{"formula": "calcium niobium iridium germanide Ca2NbIr4Ge3", "sg": "P-4m2", "xc": "DFT-r2SCAN", "electrons per atom (filled shells, Ge 4p)": 3.0, "band centre from the Fermi level (filled shells, Ge 4p) [eV]": -4.09}
{"formula": "luzonite-type Ga3InN4", "case": "O substitutional on N (O_{N})", "xc": "DFT-HSE06", "transition level above valence band (+1/0) [eV]": 2.13, "transition level below conduction band (+1/0) [eV]": 0.02}
{"formula": "VSrTeO6", "sg": "P-31c", "xc": "DFT-r2SCAN", "Curie Weiss temperature [K]": -39}
{"formula": "Ba-Ag-Au-In compound Ba3AgAu3In2", "sg": "Cm", "xc": "PET-MAD-S 1.6 (machine-learned potential)", "transverse speed of sound in a polycrystal [km/s]": 1.393, "elastic Debye temperature [K]": 150.5}
{"formula": "HgCdO2 (010) on In4Sn3O12 (01-1)", "xc": "r²SCAN+rVV10", "work of separation [J/m²]": 1.17, "shortest distance across [Å]": 2.11, "interface dipole [eV]": -1.03}
{"formula": "R-3m B13C2(01-12) on R3c BiFeO3(11-20)", "xc": "r²SCAN+rVV10", "shortest distance across [Å]": 1.39, "interface dipole [eV]": 1.37}
{"formula": "titanium niobium sulfide TiNb4S8", "sg": "P6_3/mmc", "xc": "DFT-r2SCAN", "hydrostatic bulk modulus [GPa]": 83.0}
{"formula": "Ga2VBr2Cl6", "sg": "P-3", "xc": "r²SCAN+U+rVV10", "mean spins with what they induce (V) [μB]": 3}
{"formula": "Sr2AsO4Br", "sg": "Pbcm", "xc": "DFT-r2SCAN", "volume [Å³ per atom]": 17.8}
{"formula": "francium phosphide Fr3P", "sg": "P6_3/mmc", "xc": "r²SCAN+rVV10", "absorption of a small sphere in water (400 to 700 nm) [μm²/μm³]": 15, "absorption of a small sphere in water (700 to 1350 nm) [μm²/μm³]": 6.2}
{"formula": "P-4m2 InGaSb2(100) [zincblende (110)] on P6322 BaAl2O4(0001)", "xc": "r²SCAN+rVV10", "work of separation [J/m²]": 0.642, "shortest distance across [Å]": 2.29, "interface dipole [eV]": 0.719}
{"formula": "XeC2O4F2", "sg": "C2/m", "case": "at 6 GPa", "xc": "r²SCAN+D3(BJ)", "calculated smallest direct gap [eV]": 3.743}
{"formula": "bismuth indium oxide BiInO3", "sg": "C2/c", "xc": "DFT-r2SCAN", "formation energy [eV per atom]": -1.54}
{"formula": "Ag2SnSe3", "sg": "Fdd2", "case": "(010) surface, 6.4 Å film", "xc": "DFT (LDA)", "calculated band gap [eV]": 0.00, "experiment": "bulk Ag2SnSe3 (phase not stated): band gap = 0.81 eV (293 K, photoelectric gap, photoconductivity)"}
{"formula": "Y-Rh-In compound Y2Rh2In3", "sg": "C2/m", "xc": "DFT-r2SCAN", "wavelength (dip in reflectance) [nm]": 580, "reflectance (dip in reflectance) [%]": 45}
{"formula": "Ga5InTe4S2", "sg": "Cm", "case": "2D form, 3 layers", "xc": "r²SCAN+D3(BJ)", "remark": "doubtful", "cleavage energy [J/m²]": 0.27}